1. Co14Ni (space group P4_2/mnm, tetragonal), (210)-oriented surface: r2SCAN surface formation energy 2.5 J m-2
2. Cd3Cl8V (space group R-3m, rhombohedral): r2SCAN+U+rVV10 exfoliation energy (E_exf) 12.3 meV/Å², per-atom exfoliation energy 51 meV per atom, monolayer ionization energy 6.29 eV, monolayer electron affinity 3.50 eV
3. P-62m palladium silicide (11-21) covered by I4/mmm Y2BiO2(101): r2SCAN+rVV10 work of separation (WoS) 1.37 J m-2, shortest interatomic distance across the interface 1.72 Å, contact potential across the interface -3.04 eV
4. ScGaTeO6 (space group P-31c): r2SCAN frequency of the highest phonon mode 761 cm^-1, highest longitudinal-optic mode frequency at the Brillouin zone centre 761 cm^-1, average phonon frequency ⟨ω⟩ 403 cm^-1, Debye temperature from the mean lattice vibrational frequency 773 K, maximum phonon gap 38 cm^-1, vibrational zero-point energy 74.9 meV per atom
5. film of platinum(111) on strontium hafnate (001): r2SCAN+rVV10 (remark: this method failed a lab check: a work of adhesion's change between two substrates) interfacial cleavage energy 1.44 J m-2, min(W_sep, 2γ_metal) 1.44 J m-2, wetting angle θ 108 °
6. FO3TaZn (space group P-1, triclinic), F-site vacancy (V_F): HSE06 (remark: further charges may be stable) trap level Et − Ev (+/−) 4.69 eV, trap depth Ec − Et (+/−) 1.29 eV
7. Ga3HfIr4Y2 (space group P-4m2, tetragonal): r2SCAN ρλ along the worst axis 47.9 ×10⁻¹⁶ Ω m²
8. CrLaO6Pt (space group P-31c, trigonal): r2SCAN size of the spin moment per chromium atom with spin-orbit interaction included 1.32 μ_B
9. C2H8NO6P (space group P2_1/c, monoclinic): r2SCAN+rVV10 mean net atomic charge of C from Bader analysis 0.99 e, mean net atomic charge of H from Bader analysis 0.48 e, mean net atomic charge of P from Bader analysis 3.87 e, mean net atomic charge of O from Bader analysis -1.42 e, mean net atomic charge of N from Bader analysis -1.16 e
10. CsLuO8S2 (space group P-3m1, trigonal): HSE06 calculated band-gap energy 7.4 eV
11. GePbSe8Sn2 (space group P2/m, monoclinic): HSE06 D(E) averaged from about 0.4 eV below to about 0.4 eV above EF 0.401 states/eV per atom
12. Cl9Mn2PbTl3 (space group P-3m1, trigonal): r2SCAN+U+rVV10 occupation n_3d per Mn atom 5.2, occupied Mn 3d band center relative to the valence band maximum -2.81 eV, occupation n_3p per Cl atom 5.6, occupied Cl 3p band center relative to the valence band maximum -2.25 eV
13. BaISbSr (space group R3m, rhombohedral): PBEsol calculated band-gap energy 0.9 eV
14. ordered HgS0.5Se0.5 (space group P-4m2, tetragonal): vdW-DF2 average volume per atom 32 Å^3/atom
15. K2CrF6 (space group P63mc): r2SCAN+U Cr-site Vzz 11.2 ×10²¹ V/m², η of the EFG at Cr 0.00, magnitude of the Cr quadrupole coupling constant 40.7 MHz, highest Cr NQR frequency 20.4 MHz
16. In18.5Ga12.3Sn7.7O61.5 glass: r2SCAN (remark: a learned potential made the glass) static dielectric constant ε0 14.9
17. BiIn7Mg4 (space group C2/m, monoclinic): r2SCAN C46 -1.0 GPa
18. Ca2CdF9Rb3 (space group P-3m1, trigonal): r2SCAN ΔE_hull 0.0 meV per atom, E_coh 4.41 eV/atom, crystallographic density Dx 3.93 g cm⁻³
19. MgInGaO4 (space group R3m): r2SCAN Mg-site Vzz 0.48 ×10²¹ V/m², η of the EFG at Mg 0.00, magnitude of the Mg quadrupole coupling constant 2.30 MHz, highest Mg NQR frequency 0.689 MHz, In-site Vzz 8.42 ×10²¹ V/m², η of the EFG at In 0.00
20. Ba5Al9 (space group R-3m): r2SCAN modulus of rigidity 30.0 GPa, Young's modulus E 71.6 GPa, Poisson's ratio (μ) 0.19, crystallographic density Dx 3.94 g cm⁻³, bulk modulus −V(∂P/∂V) 39.0 GPa, universal anisotropy index A^U 0.21
21. La2Ni3PdAs4 (space group C222): r2SCAN (remark: doubtful: the cell and its end members may not have kept one structure) ΔH_mix relative to LaNi2As2 (I4/mmm) and LaPd2As2 (I4/mmm) 18.90 meV per atom
22. Sn–Ga–O glass (27.6 at.% Sn, 6.9 at.% Ga and 65.5 at.% O): r2SCAN with HSE06's shift (remark: a learned potential made the glass) n(633 nm) 2.057
23. Ra(H2PO2)2 (space group Ccce): r2SCAN+rVV10 occupation n_1s per H atom 1.1, occupied H 1s band center relative to the valence band maximum -4.02 eV, occupation n_3p per P atom 1.9, occupied P 3p band center relative to the valence band maximum -4.91 eV, occupation n_2p per O atom 5.1, occupied O 2p band center relative to the valence band maximum -2.22 eV
24. AlBa2Sr (space group P4/mmm, tetragonal): r2SCAN bulk modulus B 14 GPa